Simulation summary

Lu2In4O9 (space group P-3c1, No. 165) by r²SCAN => cell volume 391.2 Å³, number of formula units Z 2
body-centered cubic gold by GGA-PBE => cell volume (2 atoms) 35.89 Å³, volume per atom 17.95 Å³
K4TeO5 (space group I4) by r²SCAN => cell volume 357.2 Å³, number of formula units Z 2, volume per atom 17.86 Å³
Mg4Ir10CoNiB4 (space group P4/m, No. 83) by GGA-PBEsol => cell volume 250.4 Å³, number of formula units Z 1
AuZn (space group P2_1/m, No. 11) by GGA-PBEsol => cell volume (Z = 4) 122.8 Å³
CuTeSe (space group P2_13, No. 198) by r²SCAN => cell volume (Z = 4) 261.7 Å³
MnCoS2 (space group R-3m) by GGA-PBEsol => cell volume (hexagonal axes) 161.8 Å³, number of formula units Z 3, volume per atom 13.49 Å³
Fe3Si (space group Pm-3n) by GGA-PBEsol => cell volume (Z = 2) 87.62 Å³, volume per atom 10.95 Å³